CsKLi4Rb2Te4 [I4mm]
functional: optPBE-vdW
unit cell volume: 791.6 Å³
number of formula units Z: 2

delta′-NTi2
functional: DFT (PBEsol)
unit cell volume (Z = 4): 148.1 Å³